1. V3Ni2N in No. 213, double counting: fixed, bands: pbesol, kelvin: 600: PBEsol+DMFT at 600 K with a fixed double counting magnetic-ion contribution to the states at the poorer edge of the DMFT gap (0 if there is no gap or a wide band sets it) 0.00 %, electronic heat capacity coefficient by DMFT 20.4 mJ/(mol K²)
2. ZrTi3Cr2Mn3Fe3 in No. 156, double counting: fixed, bands: pbesol, kelvin: 600: PBEsol+DMFT at 600 K with a fixed double counting magnetic-ion contribution to the states at the poorer edge of the DMFT gap (0 if there is no gap or a wide band sets it) 0.00 %, electronic heat capacity coefficient by DMFT 71 mJ/(mol K²)
3. TiNbVIn in No. 123, double counting: fixed, bands: r2scan, kelvin: 600: r2SCAN+DMFT at 600 K with a fixed double counting magnetic-ion contribution to the states at the poorer edge of the DMFT gap (0 if there is no gap or a wide band sets it) 0.00 %, electronic heat capacity coefficient by DMFT 11.2 mJ/(mol K²)
4. ZrTi3Nb2Mn12 in No. 189, double counting: fixed, bands: r2scan, kelvin: 600: r2SCAN+DMFT at 600 K with a fixed double counting magnetic-ion contribution to the states at the poorer edge of the DMFT gap (0 if there is no gap or a wide band sets it) 0.00 %, electronic heat capacity coefficient by DMFT 137 mJ/(mol K²)
5. V6SbP in Pmna: PBEsol+DMFT at 600 K with a fixed double counting magnetic-ion contribution to the states at the poorer edge of the DMFT gap (0 if there is no gap or a wide band sets it) 0.00 %, electronic heat capacity coefficient by DMFT 12.0 mJ/(mol K²)
6. CoSi in No. 62: r2SCAN+DMFT at 600 K with a fixed double counting magnetic-ion contribution to the states at the poorer edge of the DMFT gap (0 if there is no gap or a wide band sets it) 0.00 %, electronic heat capacity coefficient by DMFT 3.6 mJ/(mol K²) [measured: CoSi (B20, P213): Sommerfeld coefficient 1.1 mJ/(mol K²)]
7. Co2Ge in No. 62: r2SCAN+DMFT at 600 K with a fixed double counting magnetic-ion contribution to the states at the poorer edge of the DMFT gap (0 if there is no gap or a wide band sets it) 0.00 %, electronic heat capacity coefficient by DMFT 17.46 mJ/(mol K²)
8. Fe9ZnAl17 in I4mm, double counting: fixed, bands: r2scan, kelvin: 600: r2SCAN+DMFT at 600 K with a fixed double counting magnetic-ion contribution to the states at the poorer edge of the DMFT gap (0 if there is no gap or a wide band sets it) 0.00 %, electronic heat capacity coefficient by DMFT 16 mJ/(mol K²)
9. Nb7V in No. 139: PBEsol+DMFT at 600 K with a fixed double counting magnetic-ion contribution to the states at the poorer edge of the DMFT gap (0 if there is no gap or a wide band sets it) 0.00 %, electronic heat capacity coefficient by DMFT 34.88 mJ/(mol K²)
10. Ti2SbP in No. 194: PBEsol+DMFT at 600 K with a fixed double counting magnetic-ion contribution to the states at the poorer edge of the DMFT gap (0 if there is no gap or a wide band sets it) 0.00 %, electronic heat capacity coefficient by DMFT 3.84 mJ/(mol K²)
11. V3GeC2 in No. 194: PBEsol+DMFT at 600 K with a fixed double counting magnetic-ion contribution to the states at the poorer edge of the DMFT gap (0 if there is no gap or a wide band sets it) 0.00 %, electronic heat capacity coefficient by DMFT 14.76 mJ/(mol K²)
12. Ti5Sn3 in No. 193: r2SCAN+DMFT at 600 K with a fixed double counting magnetic-ion contribution to the states at the poorer edge of the DMFT gap (0 if there is no gap or a wide band sets it) 0.00 %, electronic heat capacity coefficient by DMFT 19.76 mJ/(mol K²)
13. Fe5GeB2 in No. 140: PBEsol+DMFT at 600 K with a fixed double counting magnetic-ion contribution to the states at the poorer edge of the DMFT gap (0 if there is no gap or a wide band sets it) 0.00 %, electronic heat capacity coefficient by DMFT 120.8 mJ/(mol K²)
14. Ti4N in No. 12, double counting: fixed, bands: pbesol, kelvin: 600: PBEsol+DMFT at 600 K with a fixed double counting magnetic-ion contribution to the states at the poorer edge of the DMFT gap (0 if there is no gap or a wide band sets it) 0.00 %, electronic heat capacity coefficient by DMFT 7.60 mJ/(mol K²)